Simulation summary

r2SCAN+rVV10 gives a Na (110) (Im-3m)/Tc (0001) (P6_3/mmc) stack a work per unit area to separate the interface into two free surfaces of 1.45 J m-2, a closest atomic contact across the interface of 2.89 Å and a contact potential V_c of -1.81 eV.

r2SCAN+rVV10 gives a CaMg2As2 (10-11) (P-3m1)/ZnTe (110) (F-43m) stack a work per unit area to separate the interface into two free surfaces of 0.332 J m-2, a closest atomic contact across the interface of 2.55 Å and a dipole potential step across the interface of -0.914 eV.

r2SCAN+rVV10 predicts that a NbAs (103) (I4_1md)/Bi (0001) (R-3m) stack has a work per unit area to separate the interface into two free surfaces of 0.70 J m-2, a closest atomic contact across the interface of 2.95 Å and a contact potential V_c of 0.74 eV.

r2SCAN+rVV10 gives P63/mmc Ta3AlC2(0001) on P21/c La2SiO5(010) (remark: this method failed a lab check: work of separation) a work per unit area to separate the interface into two free surfaces of 1.30 J m-2.

r2SCAN+rVV10 gives a LaMg3 (100) (Fm-3m)/BaMoO3 (100) (Pm-3m) stack a work per unit area to separate the interface into two free surfaces of 2.37 J m-2, a closest atomic contact across the interface of 2.14 Å and a contact potential V_c of -0.162 eV.

r2SCAN+rVV10 gives R32 Ni3Se2(10-11) on Pa-3 PtP2(100) (remark: this method failed a lab check: work of separation) a work per unit area to separate the interface into two free surfaces of 2.00 J m-2.

r2SCAN+rVV10 gives a Cu3Au (100) (Pm-3m)/Cu (100) (Fm-3m) stack, fit 4 a work per unit area to separate the interface into two free surfaces of 3.37 J m-2, a closest atomic contact across the interface of 2.38 Å and a contact potential V_c of 0.0121 eV.

r2SCAN+rVV10 gives a Ge3N4 (10-10) (P31c)/Bi2O2Se (103) (I4/mmm) stack a work per unit area to separate the interface into two free surfaces of 1.61 J m-2, a closest atomic contact across the interface of 1.80 Å and a dipole potential step across the interface of 0.91 eV.

r2SCAN+rVV10 predicts that Fm-3m Al(111) on P-3m1 HfSe2(0001) (remark: this method failed a lab check: work of separation) has a work per unit area to separate the interface into two free surfaces of 0.45 J m-2.

r2SCAN+rVV10 gives Pca21 ZrO2(110) on Fm-3m Cs2ZrCl6(110) a work per unit area to separate the interface into two free surfaces of 0.386 J m-2, a closest atomic contact across the interface of 2.65 Å and a dipole potential step across the interface of -0.0543 eV.

r2SCAN+rVV10 predicts that a RbO (001) (Immm)/In4Se3 (010) (Pnnm) stack has a work per unit area to separate the interface into two free surfaces of 0.27 J m-2, a closest atomic contact across the interface of 3.59 Å and a dipole potential step across the interface of -2.65 eV.

r2SCAN+rVV10 gives Sn (100) deposited on ZrC (001) a reversible work per unit area to separate the interface into two free surfaces of 1.47 J m-2, a work of adhesion (limited to the metal's work of cohesion) of 1.19 J m-2, a contact angle θ of 0 deg and an interfacial distance of 2.51 Å.